Task: estimate the HSE06 + spin-orbit coupling result for n-type carriers in 1T-zirconium ditelluride.
Answer: (S²σ/τ)_max at T = 300 K 6.9 ×10¹⁰ W/(m K² s), (S²σ/τ)_max at T = 600 K 20 ×10¹⁰ W/(m K² s) and (S²σ/τ)_max at T = 900 K 34 ×10¹⁰ W/(m K² s)

Task: estimate the r2SCAN+rVV10 result for a hexagonal MoP (10-10)/monoclinic ZrSe3 (001) stack (remark: this method failed a lab check: work of separation).
Answer: work per unit area to separate the interface into two free surfaces 0.35 J/m²

Task: estimate the r2SCAN+rVV10 result for Fm-3m Pt(111) on R-3m KBiS2(10-14).
Answer: minimum atom–atom distance between film and substrate 2.28 Å and interfacial dipole 2.35 eV

Task: estimate the DFT (r2SCAN) result for YZn5 (P6/mmm).
Answer: electron–phonon mass-enhancement parameter λ 0.40, share of the total EPC constant due to the three lowest-frequency phonon branches 35 %, Tc 0.22 K, Tc (anisotropic) 0.25 K, McMillan superconducting critical temperature 0.25 K and Tc^AD 0.25 K

Task: estimate the hybrid DFT (HSE06) result for K2SrZn2SeS3 (Cm).
Answer: enthalpy of mixing ΔH_mix from the C2/m end members K2SrZn2S4 and K2SrZn2Se4 -2.716 meV atom⁻¹

Task: estimate the r2SCAN+rVV10 result for C14H15N3O3 (P-1).
Answer: hole effective mass at 15° from [111] 1.6 mₑ and hole effective mass at 8° from [1−11] 3.6 mₑ

Q: What does DFT (r2SCAN) give for Sr2MgAlN3 (P63mc)?
A: The computed direct gap Eg^dir is 1.28 eV.

Task: estimate the r2SCAN + spin-orbit coupling result for KSn(C2O4)F (P21/c).
Answer: valence-band spin splitting Δv 0.00 meV, α (VB spin splitting) 0.00 eV Å, spin-splitting energy ΔE (CB) 0.00 meV and spin-splitting coefficient α for conduction electrons 0.00 eV Å

Task: estimate the DFT (r2SCAN) result for Nb6Ni7 (R-3m).
Answer: shear modulus 103 GPa, elastic modulus 265 GPa, Poisson's ratio 0.29, calculated density 9.02 g/cm³, bulk modulus 211 GPa and universal anisotropy index A^U 0.10

Task: estimate the r2SCAN+U shifted to the HSE06 gap result for Tl2UBr2Cl4 (C2/m).
Answer: long-wavelength index of refraction 1.87, electronic part of the relative permittivity (εel) 3.50, optical constant n at 589 nm 1.91, Δn (long-wavelength limit) 0.026, birefringence value (Δn) at λ = 589 nm 0.028 and Abbe value 29

Q: What does r2SCAN+U give for Na6MgAl4CrO12 (Pc)?
A: The formation energy is -2.62 eV atom⁻¹.

Task: estimate the r2SCAN+U result for Ra2PtPuO6 (Fm-3m).
Answer: mean Bader charge on radium atoms 1.62 e, mean Bader charge on platinum atoms 1.60 e, mean Bader charge on plutonium atoms 2.38 e and mean Bader charge on oxygen atoms -1.20 e

Q: What does DFT (r2SCAN) give for Ti2PdCu (P4/mmm)?
A: The average Bader volume per Ti atom is 11.2 Å³, the average Bader volume per Pd atom is 20.8 Å³ and the average Bader volume per Cu atom is 16.1 Å³.

Q: What does DFT (r2SCAN) give for MnCoPtZn (F-43m)?
A: The interband contribution to ε2 at 0.5 eV is 43, the interband contribution to ε2 at 0.75 eV is 23, the interband contribution to ε2 at 1 eV is 35, the interband contribution to ε2 at 1.25 eV is 29, the interband contribution to ε2 at 1.5 eV is 28 and the interband contribution to ε2 at 2 eV is 23.

Task: estimate the DFT (PBEsol) result for the (321) surface of Ac2MgIn (Fm-3m).
Answer: work function Φ 3.10 eV

Task: estimate the r2SCAN+U result for CaNiAs2O7 (P21/c).
Answer: energy above the hull (EAH) 19 meV atom⁻¹ and calculated density 4.20 g/cm³